Computed values

compound  space group  system  theory  share of the lattice thermal conductivity that is tunnelling between modes at 300 K by the Boltzmann equation in r2SCAN, with one element's mass changed [%]  share of the heat-carrying phonons' scattering that is by four-phonon collisions at 300 K by the Boltzmann equation in r2SCAN, with one element's mass changed [%]  free path beyond which half of the heat is carried at 300 K by the Boltzmann equation in r2SCAN, with one element's mass changed [nm]  lattice thermal conductivity along a at 300 K by the Boltzmann equation in r2SCAN, with one element's mass changed [W/(m K)]  lattice thermal conductivity along b at 300 K by the Boltzmann equation in r2SCAN, with one element's mass changed [W/(m K)]  lattice thermal conductivity along c at 300 K by the Boltzmann equation in r2SCAN, with one element's mass changed [W/(m K)]
HgIn4P4S  R3m  temperature: 300, mass of: Hg, mass: 114.8  Boltzmann equation in r2SCAN, with Hg's mass set to 114.8  1.60  26.5  32.1  6.34  6.34  2.15
trigonal InSiS3  P-31m  temperature: 300, mass of: Si, mass: 72.6  Boltzmann equation in r2SCAN+rVV10, with Si's mass set to 72.6  2.79  6.3  74.4  7.56  7.56  1.90